DFT results

K₂RaTa₂O₇ (I4/mmm) / r2SCAN meta-GGA / electron density of states mass 1.3 m_e / effective density of conduction states at 300 K 3.7e+19 per cm³ / distance to the next conduction band 0.04 eV / hole mass 2.2 m_e / hole density of states mass 5.0 m_e / effective density of valence states at 300 K 2.8e+20 per cm³
K₂AcPuTe₄ (P2/m) / r2SCAN+rVV10 / electron density of states mass 9.5 m_e / effective density of conduction states at 300 K 7.3e+20 per cm³ / distance to the next conduction band of its spin 0.02 eV / hole mass 2.0 m_e / hole density of states mass 1.8 m_e / effective density of valence states at 300 K 6.3e+19 per cm³
Cs₂LiEuBr₆ (Fm3̄m) / r2SCAN+rVV10 / electron density of states mass 6.1 m_e / effective density of conduction states at 300 K 3.8e+20 per cm³ / distance to the next conduction band of its spin 0.00 eV / hole mass 2.7 m_e / hole density of states mass 5.7 m_e / effective density of valence states at 300 K 3.5e+20 per cm³
C₁₆H₁₅N₃ (P1̄) / r2SCAN+rVV10 / electron density of states mass 8.6 m_e / effective density of conduction states at 300 K 6.3e+20 per cm³ / distance to the next conduction band 0.20 eV / hole mass 3.3 m_e / hole density of states mass 3.7 m_e / effective density of valence states at 300 K 1.8e+20 per cm³
La2SiCl2 (R-3m) / r2SCAN+rVV10 / electron density of states mass 1.5 m_e / effective density of conduction states at 300 K 4.6e+19 per cm³ / distance to the next conduction band 1.66 eV / hole mass 1.9 m_e / hole density of states mass 4.5 m_e / effective density of valence states at 300 K 2.4e+20 per cm³
RuPS (P21) / r2SCAN meta-GGA / electron density of states mass 2.4 m_e / effective density of conduction states at 300 K 9.6e+19 per cm³ / distance to the next conduction band 0.01 eV / hole mass 0.97 m_e / hole density of states mass 1.5 m_e / effective density of valence states at 300 K 4.5e+19 per cm³
CsYTe₃O₈ (R3̄) / r2SCAN meta-GGA / electron density of states mass 7.7 m_e / effective density of conduction states at 300 K 5.4e+20 per cm³ / distance to the next conduction band 0.00 eV / hole mass 4.0 m_e / hole density of states mass 9.6 m_e / effective density of valence states at 300 K 7.5e+20 per cm³
cubic K₂SnCl₆ (Fm3̄m) / r2SCAN+rVV10 / electron density of states mass 0.46 m_e / effective density of conduction states at 300 K 7.7e+18 per cm³ / distance to the next conduction band 3.28 eV / hole mass 1.9 m_e / hole density of states mass 7.3 m_e / effective density of valence states at 300 K 5e+20 per cm³
LiTl3Mo2O8 (P63mc) / r2SCAN meta-GGA / electron density of states mass 10 m_e / effective density of conduction states at 300 K 8.2e+20 per cm³ / distance to the next conduction band 0.00 eV / hole mass 1.6 m_e / hole density of states mass 5.3 m_e / effective density of valence states at 300 K 3e+20 per cm³
CeNiF₆ (Fm3̄m) / r2SCAN+U / electron density of states mass 39 m_e / effective density of conduction states at 300 K 6e+21 per cm³ / distance to the next conduction band of its spin 0.15 eV / distance to the conduction bottom of the other spin 0.09 eV / hole mass 8.5 m_e / hole density of states mass 18 m_e
Cu₃MgMn₄O₁₂ (Im3̄) / r2SCAN+U / electron density of states mass 1.3 m_e / effective density of conduction states at 300 K 3.7e+19 per cm³ / distance to the next conduction band of its spin 0.00 eV / distance to the conduction bottom of the other spin 1.29 eV / hole mass 1.2 m_e / hole density of states mass 1.4 m_e
TlZrS₂F (P2₁/m) / r2SCAN meta-GGA / electron density of states mass 2.0 m_e / effective density of conduction states at 300 K 7e+19 per cm³ / distance to the next conduction band 0.27 eV / hole mass 0.66 m_e / hole density of states mass 1.3 m_e / effective density of valence states at 300 K 3.5e+19 per cm³